Task: estimate the r2SCAN+rVV10 shifted to the HSE06 gap result for YAgSn$_{2}$Se$_{4}$ (P2/m, no. 10).
Answer: calculated blueshift of the absorption onset from the bandgap 0.57 eV, direct absorption edge (α = 10 μm⁻¹) 2.05 eV, α$_{direct}$ at λ = 589 nm 16 per μm and ideal solar cell efficiency for a 0.5 μm thick absorber with direct absorption only 19.0 %